Calculated properties

* AgMnVO4 (Pnma): r²SCAN+U total spin moment 0.00 μB per formula unit
* Li2InPS4 (I-42m, no. 121): DFT (r2SCAN) total spin moment 0.00 μB per formula unit
* γ-nickel(II) orthosilicate: AM05 (remark: other calculations of this phase find no net moment) total spin moment 4.00 μB per formula unit
* Mn2NbVO7 (Cm, no. 8): DFT (PBEsol) (remark: another spin order may be lower) total spin moment 10.00 μB per formula unit
* V2OsBe3 (P6_3/mmc, no. 194): DFT (r2SCAN) total spin moment 0.00 μB per formula unit
* Sr2(CN2)Cl2 (C2/m, no. 12): DFT (r2SCAN) total spin moment 0.00 μB per formula unit
* Na2FeH4 (I4/mmm, no. 139): DFT-LDA (remark: doubtful; another spin order may be lower) total spin moment 1.02 μB per formula unit
* PtZrIrS5 (R-3m, no. 166): r²SCAN+rVV10 total spin moment 0.00 μB per formula unit
* Fe6Co2PdPtNi6 (Fmm2, no. 42): GAM (remark: another spin order may be lower) total spin moment 26.13 μB per formula unit
* Hf3Cd3O (Fd-3m, no. 227): r²SCAN+rVV10 total spin moment 0.00 μB per formula unit
* CsMn2P2 (I4/mmm): BLYP (remark: other calculations of this phase find no net moment) total spin moment 3.60 μB per formula unit
* Tl2Sc3Zr2N4 (P-3m1): DFT (r2SCAN) total spin moment 0.00 μB per formula unit